DFT results

Formula & Space group & Theory & Remark & Result \\
\hline
RuCo & R$\bar{3}$m & optB88-vdW & not the ground state; doubtful & net moment per formula unit 0.90 μB \\
SrCoAuP & P4/nmm & r2SCAN meta-GGA & - & total magnetic moment 0.00 μB per formula unit \\
NbFeB & P$\bar{6}$2m & r2SCAN meta-GGA & doubtful & total magnetic moment 0.69 μB/formula unit \\
KSiBO$_{4}$ & P6$_{3}$ & r2SCAN meta-GGA & - & net magnetic moment 0.00 μB per formula unit \\